Calculated properties

C11H17NO5 (P21) was studied in r2SCAN+rVV10, where its principal EFG component Vzz at the N site equals -7.96 ×10²¹ V/m², its (Vxx − Vyy)/Vzz at the N site equals 0.09, its absolute value of the nuclear quadrupole coupling constant of nitrogen equals 3.94 MHz and its position of the highest-frequency peak in the nitrogen NQR spectrum equals 3.04 MHz.
Within r2SCAN+rVV10, Cs4AuHCl2 (P2/m) is found to have a principal EFG component Vzz at the H site of -0.007 ×10²¹ V/m², a (Vxx − Vyy)/Vzz at the H site of 0.25, an absolute value of the nuclear quadrupole coupling constant of hydrogen of 0.0005 MHz and a position of the highest-frequency peak in the hydrogen NQR spectrum of 0.0004 MHz.
ZnBiCsTe3 (#63) was studied in r2SCAN+rVV10, where its principal EFG component Vzz at the Cs site equals 3.88 ×10²¹ V/m², its (Vxx − Vyy)/Vzz at the Cs site equals 0.32, its absolute value of the nuclear quadrupole coupling constant of cesium equals 0.322 MHz, its position of the highest-frequency peak in the cesium NQR spectrum equals 0.068 MHz, its principal EFG component Vzz at the Bi site equals 15.6 ×10²¹ V/m² and its (Vxx − Vyy)/Vzz at the Bi site equals 0.03.
CoTeSe (P3m1) was studied in r2SCAN+rVV10, where its principal EFG component Vzz at the Se site equals 4.41 ×10²¹ V/m² and its (Vxx − Vyy)/Vzz at the Se site equals 0.00.